Simulation summary

TiTaNb₆ (space group Amm2)
functional: r2SCAN
spin polarisation at Fermi level: 7 %

Sr5Ag2Ga (space group I4/mcm)
functional: r2SCAN
spin polarisation at Fermi level: 11 %

Yb4Rh7As6 (space group Im-3m)
functional: r2SCAN
spin polarisation at Fermi level: -68 %